orthorhombic Mg₃IrCu [Cmcm, No. 63] by DFT-r2SCAN (remark: metallic, and in good metals electrons carry most of the heat) → B/G 2.24, longitudinal elastic wave velocity (v_l) 4.24 km s⁻¹, transverse wave speed c_T 2.25 km s⁻¹, average sound velocity 2.51 km s⁻¹, Debye characteristic temperature 295 K, minimum lattice contribution to the thermal conductivity 0.76 W m⁻¹ K⁻¹
tetragonal HfPt₅Au₂ [I4/mmm, No. 139] by DFT-r2SCAN → elastic constant C11 283 GPa, elastic constant C12 171 GPa, elastic constant C13 191 GPa, elastic constant C33 259 GPa, elastic constant C44 76.4 GPa, elastic constant C66 83.1 GPa
monoclinic MnPd₈Au₂ [C2/m, No. 12] by DFT-r2SCAN → mean Mn Bader volume 10.8 Å^3, mean Pd Bader volume 15.5 Å^3, mean Au Bader volume 17.2 Å^3
tetragonal W₂SO₅ [P4mm, No. 99] by DFT-HSE06 → calculated energy band gap 1.64 eV
monoclinic Li₂Cd₅O₅ [C2/m, No. 12] by DFT-HSE06 → calculated energy band gap 0.00 eV
C7H4BrN3O2 [P21/c] by r2SCAN+rVV10 → distance between the nearest hydrogen and nitrogen atoms 1.01 angstrom, distance between the nearest carbon and hydrogen atoms 1.08 angstrom, distance between the nearest carbon and nitrogen atoms 1.16 angstrom, distance between the nearest oxygen and nitrogen atoms 1.23 angstrom, minimum C–C interatomic distance 1.37 angstrom, distance between the nearest carbon and bromine atoms 1.89 angstrom
tetragonal Nb₂Co₂AlBi [I-42d, No. 122] by DFT-r2SCAN → density of states effective mass for electrons 1.2 mₑ, effective density of states at the conduction band edge at room temperature 3.3e+19 per cm³, ΔE to next CB 0.00 eV, effective mass of holes 0.98 mₑ, valence-band density-of-states effective mass 1.7 mₑ, effective density of states for holes at room temperature 5.4e+19 per cm³
hexagonal CaIn₂Sb₂ [P6₃/mmc, No. 194] by r2SCAN+rVV10 → colour parameter L* 75, CIELAB red-green coordinate a* -1, CIE b* -5, CIELAB chroma C* 5
tetragonal ordered Ga₀.₅Al₀.₅Sb [I-42d, No. 122], antimony-on-gallium antisite defect, growth conditions giving the lowest defect formation energy by r2SCAN+rVV10 with HSE06 band edges → formation energy for E_F in the middle of the band gap 1.63 eV
(001)-oriented monoclinic BaFe₄InO₇ surface [P2₁, No. 4], terminated by Fe over O by r2SCAN+U → displacement of surface iron atoms away from the middle of the slab -0.10 angstrom
orthorhombic CsCuSe [Cmcm, No. 63] by DFT-r2SCAN (remark: doubtful) → m_h* (harmonic average over directions) 0.589 mₑ
zinc-blende gallium(III) antimonide, interstitial manganese (Mnᵢ) diffusion, +2 charge state, unpaired electrons: 5 by RPA+ on r2SCAN's orbitals → ΔE_m for three-dimensional migration 0.45 eV